DFT results

Na₄Pb₅Mn₂Te₉ [I4/mmm, tetragonal] | r²SCAN | conventional cell volume (40 atoms) 1271 Å³
W₃MoO₁₂ [Pmmm, orthorhombic] | GGA-PBE | conventional cell volume 223.7 Å³ | number of formula units Z 1 | volume per atom 13.98 Å³
Y3Pd2Hg4 [C2/m] | r²SCAN | conventional cell volume 405.5 Å³ | number of atoms in the cell 18 | volume per atom 22.53 Å³
Mn₂CrI₃Br₄ [C2/m, monoclinic] | r2SCAN+rVV10 | conventional cell volume 1264 Å³ | number of formula units Z 4 | volume per atom 31.61 Å³
B-tantalum pentoxide | MACE-MPA-0 (machine-learned potential) | conventional cell volume (28 atoms) 346.3 Å³
Na2SnPbI6 [P4/mmm] | PET-OMAD-S (machine-learned potential) | conventional cell volume 465.4 Å³ | number of formula units Z 1
MnP-type PdGe [Pnma] | rVV10 | conventional cell volume (Z = 4) 137.3 Å³
Pt₆Mn₅Ru [C2/m, monoclinic] | r²SCAN (remark: not the ground state; doubtful) | conventional cell volume (24 atoms) 359.1 Å³ | volume per atom 14.96 Å³
GeSi₃O₈ [C2/m, monoclinic] | GGA-PBEsol | conventional cell volume 197.4 Å³ | number of formula units Z 2
BaSb₂P [C2/m, monoclinic] | r2SCAN+rVV10 | conventional cell volume 506.1 Å³ | number of formula units Z 4 | volume per atom 31.63 Å³
KNa₄Br₅ [Immm, orthorhombic] | mBEEF | conventional cell volume 565.4 Å³ | number of atoms in the cell 20
La₂PtSi [Amm2, orthorhombic] | r²SCAN | conventional cell volume (8 atoms) 207.5 Å³
Pb4SiGe3 [Pmm2] | LDA | conventional cell volume 233.1 Å³ | number of formula units Z 1 | volume per atom 29.14 Å³
PdRh₂Ga₃ [P4/mmm, tetragonal] | PET-OMat-S (machine-learned potential) | conventional cell volume 86.45 Å³ | number of formula units Z 1
PbLuCuS₃ [Cmcm, orthorhombic] | rev-vdW-DF2 | conventional cell volume 498.7 Å³ | number of atoms in the cell 24 | volume per atom 20.78 Å³
CrCo3 [Pmmm] | r²SCAN (remark: doubtful) | conventional cell volume (Z = 1) 43.60 Å³
KCu₂VO₄ [I4̄2m, tetragonal] | AM05 | conventional cell volume (Z = 2) 201.5 Å³
Ti₄N₄SO [Cm, monoclinic] | MACE-MPA-0 (machine-learned potential) | conventional cell volume 355.3 Å³ | number of atoms in the cell 20
MoCuAl₄ [P4/mmm, tetragonal] | r2SCAN+SOC | conventional cell volume (6 atoms) 102.1 Å³
Ti₂Mo₅S₁₃ [P6₃/m, hexagonal] | r²SCAN | conventional cell volume 1442 Å³ | number of atoms in the cell 80 | volume per atom 18.03 Å³
CeCoIn5 [P4/mmm] | r²SCAN | conventional cell volume (Z = 1) 160.9 Å³
Cs₂PtF₄Cl₂ [I4/mmm, tetragonal] | r²SCAN | conventional cell volume 413.6 Å³ | number of formula units Z 2 | volume per atom 22.98 Å³
Cs₂NbSCl₅ [I4mm, tetragonal] | GGA-PBE | conventional cell volume 608.8 Å³ | number of atoms in the cell 18 | volume per atom 33.82 Å³
LaAuCoGe₂ [I4̄m2, tetragonal] | PET-OMat-S (machine-learned potential) | conventional cell volume 194.4 Å³ | number of formula units Z 2 | volume per atom 19.44 Å³